Calculated properties

[DFT-r2SCAN] Y12ScIn3 (P4/mmm): 5p orbital population per In atom (occupied states) = 2.6, occupied In 5p band center relative to the Fermi level = -1.63 eV